Calculated properties

BaMg2As2 (I4/mmm); PBEsol; unit cell volume: 250.6 Å³; number of atoms in the cell: 10; volume per atom: 25.06 Å³
Rb2AgBi (Cmcm); LDA; unit cell volume (Z = 4): 570.6 Å³
Sr3Nb2As4 (P-4m2); r²SCAN; unit cell volume (9 atoms): 231.5 Å³
MgZn3Bi2Sb2N8 (P1); PBEsol; unit cell volume (16 atoms): 233.5 Å³; volume per atom: 14.59 Å³
orthorhombic Pb3O4 (Pbam); PBEsol; unit cell volume: 519.4 Å³; number of formula units Z: 4
CaAcF5 (P4/mmm); r²SCAN; unit cell volume: 94.15 Å³; number of atoms in the cell: 7; volume per atom: 13.45 Å³
Na2TaOsO6 (R-3); PBEsol; unit cell volume (hexagonal axes): 347.2 Å³; number of atoms in the cell: 30; volume per atom: 11.57 Å³
Na2ThP2 (P-3m1); LDA+SOC; unit cell volume (5 atoms): 116.6 Å³
zinc-blende ZnS (F-43m); Stillinger-Weber (force field); unit cell volume: 158.0 Å³; number of atoms in the cell: 8
SrLa2YRu (P4/mmm); r²SCAN; unit cell volume: 179.6 Å³; number of formula units Z: 1
Ni5SiAs (P4/mmm); r²SCAN; unit cell volume (7 atoms): 81.00 Å³
Ga3Al3P4Bi2 (Pmm2); PET-MAD-S 1.6 (machine-learned potential); unit cell volume: 283.9 Å³; number of formula units Z: 1